First-principles data

Tl₅Dy₄ (P6₃/mcm) by r2SCAN, for the best-conducting or the mean polarisation (remark: above a zero of ε1 at 4.21 eV that is too damped to count) -> energy of the first plasmon for the polarisation of highest conductivity or averaged over polarisations 11.26 eV